Calculated properties

Within r2SCAN+rVV10 with HSE06 band edges, a BaHfN2(001)/Se(10-10) stack is found to have a valence-band offset (BaHfN2 minus Se) of 0.12 eV and a conduction-band offset (BaHfN2 minus Se) of 0.68 eV.
ordered CuI0.5Cl0.5 (space group I-42d, tetragonal) was studied in r2SCAN meta-GGA, where its I NQCC (absolute value) equals 69.2 MHz, its frequency of the uppermost I NQR line equals 20.8 MHz, its principal EFG component Vzz at the Cl site equals 2.38 ×10²¹ V/m², its chlorine electric field gradient (EFG) asymmetry parameter equals 0.00, its Cl NQCC (absolute value) equals 4.70 MHz and its frequency of the uppermost Cl NQR line equals 2.35 MHz.
Ni12ZnGe3 (space group P4/mmm) was studied in r2SCAN meta-GGA, where its ρλ product along the least favorable axis equals 31.5 ×10⁻¹⁶ Ω m² and its transport spin polarization equals 19 %.
YMg2N (space group R-3m, rhombohedral) was studied in HSE06 hybrid DFT, where its lowest optical-branch frequency at the BZ center (negative for an imaginary mode) equals 36.71 cm-1.
Within r2SCAN meta-GGA, AcHg2NaF8 (space group P2/m, monoclinic) is found to have an average electron effective mass of 0.56 m_e.
Within HSE06 hybrid DFT, interstitial O in BaTi4O9 (space group Pmmn) (remark: further charges may be stable) is found to have an E(2-/0) - E_VBM of 2.45 eV and an E_CBM - E(2-/0) of 2.01 eV.
Within r2SCAN+rVV10, Ni2IrSe6 (space group C2/m) is found to have a principal EFG component Vzz at the Ni site of 1.18 ×10²¹ V/m², a nickel electric field gradient (EFG) asymmetry parameter of 0.52, a Ni NQCC (absolute value) of 4.62 MHz and a frequency of the uppermost Ni NQR line of 2.41 MHz.
Within r2SCAN with spin–orbit coupling, Ca4NBr5 (space group C2/m, monoclinic) is found to have a valence-band spin splitting of 0.00 meV, a coefficient α of the SOC-induced valence-band spin splitting of 0.00 eV Å, a conduction-electron spin splitting of 0.00 meV and a CB spin-splitting coefficient α of 0.00 eV Å.